First-principles data

We ran r2SCAN on BaSrSn4 (F-43m) and found that its localised surface plasmon Q factor (−ε1/ε2) for 633 nm light is 1.1, its fraction of incident sunlight absorbed by an opaque specimen is 26 %, its visible light transmission (VLT) through a 10 nm film is 35 % and its avg. Im ε_inter for λ from 800 to 2500 nm is 103.

When BiAs (Fm-3m, cubic) is calculated with r2SCAN+rVV10, the localised surface plasmon Q factor (−ε1/ε2) for 633 nm light is 3.9, the fraction of incident sunlight absorbed by an opaque specimen is 8 %, the visible light transmission (VLT) through a 10 nm film is 13 % and the avg. Im ε_inter for λ from 800 to 2500 nm is 229.